Computed values

We ran r2SCAN on HfTiMo14 (Cmmm) and found that its Drude plasma frequency is 6.24 eV, its root-mean-square Fermi velocity is 7.09 ×10⁵ m/s, its product of electrical resistivity ρ and carrier mean free path λ is 9.76 ×10⁻¹⁶ Ω m², its ωp,min is 5.95 eV, its maximum plasma energy ħω_p is 6.48 eV and its product of resistivity and electron mean free path along the most favourable axis is 9.18 ×10⁻¹⁶ Ω m². We ran r2SCAN on the calcium yttrium zirconium nitride Ca₃YZr₂N₆ (C2/m, No. 12) and found that its Drude plasma frequency is 2.42 eV, its root-mean-square Fermi velocity is 2.47 ×10⁵ m/s, its product of electrical resistivity ρ and carrier mean free path λ is 23.0 ×10⁻¹⁶ Ω m², its ωp,min is 2.31 eV, its maximum plasma energy ħω_p is 2.51 eV and its product of resistivity and electron mean free path along the most favourable axis is 21.7 ×10⁻¹⁶ Ω m². When the magnesium nickel iridium silicide Mg₂NiIr₃Si₄ (P-4m2, No. 115) is calculated with r2SCAN, the Drude plasma frequency is 3.90 eV, the root-mean-square Fermi velocity is 4.77 ×10⁵ m/s, the product of electrical resistivity ρ and carrier mean free path λ is 16.9 ×10⁻¹⁶ Ω m², the ωp,min is 2.83 eV, the maximum plasma energy ħω_p is 4.34 eV and the product of resistivity and electron mean free path along the most favourable axis is 13.6 ×10⁻¹⁶ Ω m². We ran r2SCAN on V₄ZnC₂S (P-6m2, No. 187) and found that its Drude plasma frequency is 3.29 eV, its root-mean-square Fermi velocity is 2.56 ×10⁵ m/s, its product of electrical resistivity ρ and carrier mean free path λ is 13.0 ×10⁻¹⁶ Ω m², its ωp,min is 3.23 eV, its maximum plasma energy ħω_p is 3.32 eV and its product of resistivity and electron mean free path along the most favourable axis is 12.6 ×10⁻¹⁶ Ω m².